Calculated properties

crystal  space group  functional  result
cubic BaPbLaPO₆  F-43m  MACE-MPA-0 (machine-learned potential)  unit cell volume 559.9 Å³; number of atoms in the cell 40
hexagonal yttrium ruthenium oxide (Y₂RuO₅)  P6₃/mmc  r²SCAN  cell volume V (Z = 2) 213.8 Å³
Al5P3Sb2  I-4m2  r²SCAN  cell volume V 475.9 Å³; number of formula units Z 2; volume per atom 23.79 Å³
rhombohedral iron indium oxide (FeInO₃)  R-3  r²SCAN+U  conventional cell volume (hexagonal axes, Z = 6) 344.4 Å³; volume per atom 11.48 Å³
zeta-vanadium pentoxide  -  r²SCAN  unit cell volume 523.3 Å³; number of formula units Z 6
trigonal Ge₂Ga₂Se₅  P-3m1  DFT-LDA  unit cell volume 188.6 Å³; number of formula units Z 1; volume per atom 20.95 Å³
C15 ScNi₂  -  GGA-PBEsol  conventional cell volume (24 atoms) 316.2 Å³
tetragonal strontium cobalt tungstate  I4/m  SevenNet-l3i5 (machine-learned potential)  conventional cell volume (20 atoms) 258.8 Å³
orthorhombic bismuth indate  Pnma  SevenNet-l3i5 (machine-learned potential)  unit cell volume (20 atoms) 283.9 Å³
orthorhombic Si₂Te  Pmmn  r²SCAN  volume of the conventional unit cell 157.0 Å³; number of atoms in the cell 6
monoclinic tantalum niobium oxide (Ta₂Nb₄O₁₅)  Cm  SevenNet-l3i5 (machine-learned potential)  conventional cell volume 564.7 Å³; number of atoms in the cell 42; volume per atom 13.45 Å³
tetragonal BaAl₂Si₃S₁₀  P4/mcc  r²SCAN+rVV10  unit cell volume (64 atoms) 1676 Å³